We ran r²SCAN on rhombohedral Sr₂LaNi₉ [R3̄m] and found that its Ni–Ni nearest-neighbor distance is 2.41 Å, its shortest La–Ni bond length is 2.92 Å and its shortest Sr–Ni bond length is 2.97 Å.

When holes in the valence band of monoclinic BaBi₂F₈ [C2/m] is calculated with r2SCAN+SOC, the maximum S²σ/τ at 300 K is 10 ×10¹⁰ W/(m K² s), the maximum S²σ/τ at 600 K is 19 ×10¹⁰ W/(m K² s) and the maximum S²σ/τ at 900 K is 24 ×10¹⁰ W/(m K² s).

When Nb3MnRh4 [Pmma] is calculated with r²SCAN, the Nb 4d contribution to N(E_F) in states per eV per Nb atom is 0.88, the Mn 3d contribution to N(E_F) in states per eV per Mn atom is 0.44 and the Rh 4d contribution to N(E_F) in states per eV per Rh atom is 0.41.

When cubic K₂PaWO₆ [Fm3̄m] is calculated with r²SCAN, the calculated full band gap of the gapped spin channel is 3.53 eV.

When a missing Si atom (VSi) in δ-strontium metasilicate (site 2i at 0.38 0.66 0.71, in the growth that favours it most) is calculated with r2SCAN with HSE06 band edges (remark: further charges may be stable), the defect formation energy E^f for a mid-gap Fermi level is 3.71 eV.

When Sn on the Ge site (SnGe) in orthorhombic La₅Rh₂Ge [Fmmm] (1 in 4) is calculated with MS1, the DOS near E_F (about ±0.4 eV) is 0.872 states/eV per atom.

We ran r²SCAN on Ti2CrRu [P4/mmm] and found that its 3d-projected electron count per Ti site in the occupied bands is 2.8, its mean energy of the filled titanium 3d states measured from the Fermi level is -2.03 eV, its 3d-projected electron count per Cr site in the occupied bands is 5.1, its mean energy of the filled chromium 3d states measured from the Fermi level is -1.89 eV, its 4d-projected electron count per Ru site in the occupied bands is 7.4 and its mean energy of the filled ruthenium 4d states measured from the Fermi level is -2.78 eV.

When monoclinic C₄H₉NO [P2₁/c] is calculated with r2SCAN+rVV10, the hole mass along the b-axis is 17 m0 and the m_h at 4° to [100] is 22 m0.

When orthorhombic Y₂Ni₂Cu [Immm] is calculated with r²SCAN, the formation energy per atom is -0.35 eV/atom.

We ran r2SCAN+rVV10 on trigonal In₃SBr₇ [P3m1] and found that its absolute value of eQV_zz/h at the sulfur nucleus is 8.20 MHz and its highest S NQR frequency is 4.10 MHz.

When BaMg4 [I4/mmm] is calculated with r²SCAN, the absolute value of eQV_zz/h at the magnesium nucleus is 2.77 MHz and the highest Mg NQR frequency is 0.789 MHz.

When hexagonal LaPt₃Al₂ [P6/mmm] is calculated with r²SCAN, the Im ε_inter at ħω = 0.5 eV is 41, the Im ε_inter at ħω = 0.75 eV is 43, the Im ε_inter at ħω = 1 eV is 25, the Im ε_inter at ħω = 1.25 eV is 16, the Im ε_inter at ħω = 1.5 eV is 11 and the Im ε_inter at ħω = 2 eV is 10.

When P42/mnm SnO2(110) on Fmmm Rb2P3(001) is calculated with r2SCAN+rVV10 with HSE06 band edges, the valence band lineup (film measured from the substrate) is -3.21 eV and the conduction band lineup (film measured from the substrate) is -1.72 eV.

We ran Boltzmann equation in PET-MAD, on a structure that the potential relaxed and DFT didn't, with As's mass set to 121.8 on Li2CuAs [F-43m] (temperature: 300, mass of: As, mass: 121.8) and found that its wave-like tunneling fraction of κ_L at 300 K from the Boltzmann transport equation with a machine learning potential and one element's atomic mass altered is 5.82 %, its proportion of heat-carrying phonon scattering due to 4-phonon interactions at 300 K (Peierls-Boltzmann equation, machine-learning force field, one element assigned a different mass) is 31.8 %, its mean free path above which phonons carry half of the heat at 300 K (Boltzmann transport equation, machine-learned potential, altered mass for one element) is 11.2 nm, its κ_L along a at 300 K (MLIP + BTE, one element's mass changed) is 4.42 W/mK, its lattice thermal conductivity along the b axis at 300 K from the Boltzmann transport equation using a machine-learning potential with the atomic mass of one element changed is 4.42 W/mK and its MLIP-based κ_ph parallel to c at 300 K from the Peierls–Boltzmann equation, with one element assigned a different atomic mass is 4.42 W/mK.

We ran r2SCAN+SOC on TlDyTe2 [R-3m] (remark: The undoped crystal's own electrons and holes change the coefficient by 10 μV/K or more up to 10¹⁸ per cm³ at 900 K, and the second set's often at heavier doping and lower temperature too. Those values hang on the gap, and on giving electrons and holes the same relaxation time. r2SCAN usually makes a gap too narrow. In the DFT code and without spin-orbit coupling, HSE06 gives these bands a gap of 0.95 eV) and found that its intrinsic S_aa(600 K) is 26 μV K⁻¹, its intrinsic S_aa(900 K) is -8 μV K⁻¹, its thermoelectric power of the undoped crystal parallel to the c axis at 600 K is 555 μV K⁻¹ and its thermoelectric power of the undoped crystal parallel to the c axis at 900 K is 392 μV K⁻¹.

When rhombohedral Na₂TlScBr₆ [R3] is calculated with r2SCAN+rVV10, the in-plane (ab) hole effective mass is 2.6 m0 and the hole effective mass along the c axis is 6.2 m0.

We ran r2SCAN+SOC on trigonal Pb₂Bi₂Se₅ [P3̄m1] (remark: The undoped crystal's own electrons and holes change the coefficient by 10 μV/K or more up to 10¹⁸ per cm³ at 300 K, up to 10¹⁹ at 600 K and up to 10²⁰ at 900 K, and the second set's often at heavier doping and lower temperature too. Those values hang on the gap, and on giving electrons and holes the same relaxation time. r2SCAN usually makes a gap too narrow. HSE06 gives these bands a gap of 0.30 eV) and found that its intrinsic Seebeck coefficient at 300 K with DOS scattering is -197 μV K⁻¹, its intrinsic Seebeck coefficient at 600 K with DOS scattering is -138 μV K⁻¹ and its intrinsic Seebeck coefficient at 900 K with DOS scattering is -100 μV K⁻¹.

When tetragonal Zr₄CuSi [P4/mcc] is calculated with r²SCAN, the D(E_F) is 1.00 per eV per atom.

We ran HSE on Ag2AuSn2 [P3m1] and found that its calculated E_gap is 0.00 eV.

When Ba3B10O17Br2 [C2/c] is calculated with r2SCAN shifted to the HSE06 gap, the principal refractive index at 589 nm (axis inclined 17° to c) is 1.68, the refractive index for 589 nm light polarised at an angle of 30° to the a-axis is 1.71 and the n_b(589 nm) is 1.71.

When CuAgAs2S2 [Pmc21] (1 + 1 superlattice) is calculated with HSE, the calculated E_gap is 0.63 eV.

We ran r²SCAN on Ba3Fe2PtO9 [C2/m] and found that its shortest Fe–O bond length is 1.84 Å, its shortest Pt–O bond length is 2.01 Å and its shortest Ba–O bond length is 2.76 Å.

We ran r²SCAN on cubic ScMgAl₆ [Fm3̄m] and found that its magnetization M is 0.00 μ_B/atom.

When rhombohedral K₂Ti(IO₃)₆ [R3̄] (at 300 K) is calculated with r²SCAN, the median mean free path of heat-carrying phonons is 11 nm, the thermal-conductivity-weighted median phonon group velocity is 1.9 km s⁻¹ and the median lifetime of heat-carrying phonons is 5.0 ps.

We ran r2SCAN+SOC on conduction-band electrons in rock-salt germanium selenide [Fm3̄m] (remark: The undoped crystal's own electrons and holes change the coefficient by 10 μV/K or more up to 10¹⁹ per cm³ at 300 K, up to 10¹⁹ at 600 K and up to 10²⁰ at 900 K, and the second set's often at heavier doping and lower temperature too. Those values, of which some even have their sign reversed, hang on the gap, and on giving electrons and holes the same relaxation time. r2SCAN usually makes a gap too narrow. HSE06 gives these bands a gap of 0.14 eV) and found that its Seebeck coefficient S at T = 900 K and doping concentration 1e+18 cm⁻³ is 23 μV K⁻¹, its Seebeck coefficient S at T = 900 K and doping concentration 1e+19 cm⁻³ is -30 μV K⁻¹, its Seebeck coefficient S at T = 900 K and doping concentration 1e+20 cm⁻³ is -239 μV K⁻¹ and its Seebeck coefficient S at T = 900 K and doping concentration 1e+21 cm⁻³ is -168 μV K⁻¹.

We ran LDA on a 2D sheet of MgSnSi₂O₆ (two layers, parallel, Sn over Si) (remark: doubtful) and found that its electron affinity is 1.24 eV.

We ran PBEsol+SOC on alpha-neptunium and found that its root-mean-square Fermi velocity is 0.11 ×10⁶ m/s, its logarithmic moment ω_ln of the Eliashberg function is 14 meV, its root-mean-square phonon energy ħω_2 weighted by electron–phonon coupling is 15 meV, its Eliashberg function moment 2∫ω α²F(ω) dω is 84 meV², its phonon energy ħω where cumulative λ(ω) reaches λ/2 is 14 meV and its phonon cutoff energy is 25 meV.

We ran GGA-PBEsol on trigonal HfZrO [P3m1] and found that its elastic-constant Debye temperature T_D is 413.9 K.

When Pd2PtCu [Cmmm] is calculated with r²SCAN, the resistivity–mean free path product along the worst axis is 7.57 ×10⁻¹⁶ Ω m².

We ran HSE06+D3 on tetragonal ZnIn₂SnSb₄ [I4̄2m] and found that its calculated smallest valence-to-conduction band separation at the same k-point is 0.63 eV, its calculated energy gap including spin-orbit interaction is 0.37 eV, its crystal density is 5.89 g cm⁻³ and its energy above the lowest-energy combination of other phases is 5 meV atom⁻¹.

We ran r²SCAN on monoclinic Sr₂AgGaF₈ [C2/m] (remark: elastically unstable) and found that its C46 is -6.4 GPa.

We ran SCAN+rVV10 on tetragonal BaSr₃In₄As₂P₂ [I4mm] (1 + 1 superlattice) (remark: doubtful: it includes the strain energy of another functional's geometry) and found that its formation energy per atom is -0.85 eV/atom.